Calculated properties

We ran the study of adsorption in HSE06 (starting from r2SCAN's structures) on the antiperovskite AuCa$_3$N(100) surface and found that its H adsorption energy (HSE06) is -1.10 eV, its N adsorption energy (HSE06) is -0.63 eV and its HSE06 adsorption energy difference ΔE_H* − ΔE_N* is -0.47 eV.